Crystal & Space group & System & Functional & Transverse speed of sound in a polycrystal [km/s] & Elastic Debye temperature [K] \\
\hline
LuIn$_2$Ga$_2$N$_5$ & Imm2 & - & DFT-PBEsol & 2.742 & 381.0 \\
TaIrNi$_2$ & P4/mmm & on the lattice of TaCoNi2 & DFT-r2SCAN & 3.226 & 471.0 \\
Zr$_3$ScAg$_4$Ga$_4$ & C2/m & - & PET-OMat-S (machine-learned potential) & 2.314 & 290.9 \\
Ni5PdIn2 & I4/mmm & - & DFT-PBEsol & 2.635 & 373.1 \\